Calculated properties

We ran r²SCAN+rVV10 shifted to the HSE06 gap on Sn₂UTl₃Se₆ (C2/m, monoclinic) and found that its long-wavelength refractive index is 3.31, its ε∞ is 11.0, its real refractive index (589 nm) is 3.81, its long-wavelength Δn is 0.160, its Δn at 589 nm is 0.284 and its photon energy hν at the 1 per micron onset of direct absorption is 1.51 eV.

When Ag₂YHoTe₄ (Cmm2, orthorhombic) is calculated with r²SCAN+rVV10 shifted to the HSE06 gap, the long-wavelength refractive index is 3.07, the ε∞ is 9.40, the real refractive index (589 nm) is 3.73, the long-wavelength Δn is 0.092, the Δn at 589 nm is 0.071 and the photon energy hν at the 1 per micron onset of direct absorption is 1.95 eV.

When ZrCe₃Tl₃Se₈ (R3̄m, rhombohedral) is calculated with r²SCAN+rVV10 shifted to the HSE06 gap, the long-wavelength refractive index is 2.58, the ε∞ is 6.67, the real refractive index (589 nm) is 2.77, the long-wavelength Δn is 0.004, the Δn at 589 nm is 0.073 and the photon energy hν at the 1 per micron onset of direct absorption is 1.81 eV.

When TlMgGaF6 (Imma) is calculated with r²SCAN shifted to the HSE06 gap, the long-wavelength refractive index is 1.55, the ε∞ is 2.41, the real refractive index (589 nm) is 1.57, the long-wavelength Δn is 0.006, the Δn at 589 nm is 0.006 and the V-number is 47.

When Ag₅LaF₈ (I4̄m2, tetragonal) is calculated with r²SCAN shifted to the HSE06 gap, the long-wavelength refractive index is 1.76, the ε∞ is 3.09, the real refractive index (589 nm) is 1.79, the long-wavelength Δn is 0.010, the Δn at 589 nm is 0.019 and the V-number is 24.

When CuLa₂CsSe₃S (Cmcm, orthorhombic) is calculated with r²SCAN+rVV10 shifted to the HSE06 gap, the long-wavelength refractive index is 2.44, the ε∞ is 5.94, the real refractive index (589 nm) is 2.63, the long-wavelength Δn is 0.099, the Δn at 589 nm is 0.156 and the photon energy hν at the 1 per micron onset of direct absorption is 2.89 eV.

We ran r²SCAN+rVV10 shifted to the HSE06 gap on NHS₂O₄F₂ (P2₁, monoclinic) and found that its long-wavelength refractive index is 1.55, its ε∞ is 2.39, its real refractive index (589 nm) is 1.56, its long-wavelength Δn is 0.063, its Δn at 589 nm is 0.066 and its V-number is 78.

We ran r²SCAN shifted to the HSE06 gap on Al₂CaSi₃O₁₀ (Cc, monoclinic) and found that its long-wavelength refractive index is 1.52, its ε∞ is 2.30, its real refractive index (589 nm) is 1.53, its long-wavelength Δn is 0.008, its Δn at 589 nm is 0.008 and its V-number is 74. Measurements on Al2CaSi3O10 (dehydrated scolecite) find a refractive index of 1.541 (at 589 nm, middle principal value, scolecite after loss of all water).

When C₁₀H₁₀N₂O₂S (Cc, monoclinic) is calculated with r²SCAN+rVV10 shifted to the HSE06 gap, the long-wavelength refractive index is 1.78, the ε∞ is 3.17, the real refractive index (589 nm) is 1.83, the long-wavelength Δn is 0.188, the Δn at 589 nm is 0.217 and the V-number is 20.

We ran r²SCAN+rVV10 shifted to the HSE06 gap on SnPu₂Cl₈ (C2/m, monoclinic) and found that its long-wavelength refractive index is 1.92, its ε∞ is 3.70, its real refractive index (589 nm) is 1.96, its long-wavelength Δn is 0.128, its Δn at 589 nm is 0.144 and its V-number is 31.

When AlKTe₂ (I4/mcm, tetragonal) is calculated with r²SCAN+rVV10 shifted to the HSE06 gap, the long-wavelength refractive index is 2.44, the ε∞ is 5.97, the real refractive index (589 nm) is 2.62, the long-wavelength Δn is 0.209, the Δn at 589 nm is 0.260 and the photon energy hν at the 1 per micron onset of direct absorption is 3.24 eV.

We ran r²SCAN+rVV10 shifted to the HSE06 gap on RbCl3 (Pnma) and found that its long-wavelength refractive index is 1.91, its ε∞ is 3.65, its real refractive index (589 nm) is 2.00, its long-wavelength Δn is 0.562, its Δn at 589 nm is 0.679 and its V-number is 13.

We ran r²SCAN+rVV10 shifted to the HSE06 gap on GeH₂I₂ (C2/m, monoclinic) and found that its long-wavelength refractive index is 2.44, its ε∞ is 5.97, its real refractive index (589 nm) is 2.68, its long-wavelength Δn is 0.186, its Δn at 589 nm is 0.287 and its V-number is 7.3.

When Ca2PbTeO6 (R3) is calculated with r²SCAN shifted to the HSE06 gap, the long-wavelength refractive index is 1.99, the ε∞ is 3.97, the real refractive index (589 nm) is 2.05, the long-wavelength Δn is 0.033, the Δn at 589 nm is 0.029 and the V-number is 22.

When Sn₂BiYO₇ (Imma, orthorhombic) is calculated with r²SCAN shifted to the HSE06 gap, the long-wavelength refractive index is 2.11, the ε∞ is 4.46, the real refractive index (589 nm) is 2.17, the long-wavelength Δn is 0.019, the Δn at 589 nm is 0.024 and the V-number is 28.

When Au₂La₄O₉ (Pbcn, orthorhombic) is calculated with r²SCAN shifted to the HSE06 gap, the long-wavelength refractive index is 2.15, the ε∞ is 4.62, the real refractive index (589 nm) is 2.21, the long-wavelength Δn is 0.196, the Δn at 589 nm is 0.229 and the V-number is 25.

When Ag₂NpO₁₀P₂ (C2/m, monoclinic) is calculated with r²SCAN shifted to the HSE06 gap, the long-wavelength refractive index is 1.97, the ε∞ is 3.88, the real refractive index (589 nm) is 2.08, the long-wavelength Δn is 0.253, the Δn at 589 nm is 0.304 and the photon energy hν at the 1 per micron onset of direct absorption is 2.41 eV.

When In₂BiSe₄ (P4/nnc, tetragonal) is calculated with r²SCAN shifted to the HSE06 gap + spin-orbit coupling, the long-wavelength refractive index is 2.91, the ε∞ is 8.48, the real refractive index (589 nm) is 3.84, the long-wavelength Δn is 0.106, the Δn at 589 nm is 0.212 and the photon energy hν at the 1 per micron onset of direct absorption is 2.08 eV.

When AuBaH₂ (P2₁/c, monoclinic) is calculated with r²SCAN shifted to the HSE06 gap, the long-wavelength refractive index is 2.56, the ε∞ is 6.57, the real refractive index (589 nm) is 2.94, the long-wavelength Δn is 0.152, the Δn at 589 nm is 0.339 and the photon energy hν at the 1 per micron onset of direct absorption is 2.27 eV.

When NdP5O14 (P21/c) is calculated with r²SCAN shifted to the HSE06 gap, the long-wavelength refractive index is 1.61, the ε∞ is 2.58, the real refractive index (589 nm) is 1.62, the long-wavelength Δn is 0.022, the Δn at 589 nm is 0.023 and the V-number is 79. As measured, NdP5O14 (P21/c) has a refractive index of 1.62 (single crystal).

We ran r²SCAN+rVV10 shifted to the HSE06 gap on HfBaSe₃ (Cmcm, orthorhombic) and found that its long-wavelength refractive index is 2.83, its ε∞ is 7.99, its real refractive index (589 nm) is 3.36, its long-wavelength Δn is 0.300, its Δn at 589 nm is 0.630 and its photon energy hν at the 1 per micron onset of direct absorption is 1.56 eV.

When C₂₆H₂₂CuN₄O₁₀ (P1̄, triclinic) is calculated with r²SCAN+rVV10 shifted to the HSE06 gap, the long-wavelength refractive index is 1.73, the ε∞ is 2.98, the real refractive index (589 nm) is 1.76, the long-wavelength Δn is 0.254, the Δn at 589 nm is 0.278 and the V-number is 28.

When Gd6PoO12 (R-3) is calculated with r²SCAN shifted to the HSE06 gap, the long-wavelength refractive index is 2.06, the ε∞ is 4.24, the real refractive index (589 nm) is 2.13, the long-wavelength Δn is 0.011, the Δn at 589 nm is 0.008 and the photon energy hν at the 1 per micron onset of direct absorption is 2.78 eV.

When KAs₄O₆I (P6/mmm, hexagonal) is calculated with r²SCAN+rVV10 shifted to the HSE06 gap, the long-wavelength refractive index is 2.05, the ε∞ is 4.21, the real refractive index (589 nm) is 2.12, the long-wavelength Δn is 0.159, the Δn at 589 nm is 0.184 and the V-number is 20.